DFT results

compound & symmetry & method & conventional cell volume [Å³] & number of formula units Z \\
\hline
Co$_2$W & P-3m1, no. 164 & PET-OMat-S (machine-learned potential) & 38.71 & 1 \\